Simulation summary

1. rhombohedral NbRu$_3$Si$_4$ in R3: HSE06 volume of the unit cell (hexagonal axes) 323.6 Å³, number of atoms in the cell 24, volume per atom 13.48 Å³